{"formula": "MgTi2O5", "sg": "Cmc21", "xc": "r2SCAN meta-GGA", "effective e33 along the optimum direction [C m⁻²]": 1.02, "maximum longitudinal piezoelectric strain constant [pC/N]": 3.6, "highest piezoelectric d constant for shear deformation [pC/N]": 11.9, "abs(dh) [pC/N]": 1.2, "maximum longitudinal piezoelectric voltage coefficient [mV m/N]": 10.3, "highest electromechanical coupling constant K² (thickness mode) [%]": 0.7}